DFT results

| crystal | space group | theory | volume of the unit cell (hexagonal axes) [Å³] | number of formula units Z | volume per atom [Å³] |
|---|---|---|---|---|---|
| CsBiSe$_{2}$ (cesium bismuth selenide) | R$\bar{3}$m | r2SCAN meta-GGA | 412.0 | 3 | 34.33 |